Calculated properties

r2SCAN+U gives NiMn3O8 (space group R-3m) a hole mass (in the ab plane) of 4.8 m_e and a hole mass (along c) of 6.8 m_e.

r2SCAN predicts that V₂PdSrO₈ (space group P3̄m1, trigonal) has a hole mass (in the ab plane) of 2.2 m_e and a hole mass (along c) of 6.4 m_e.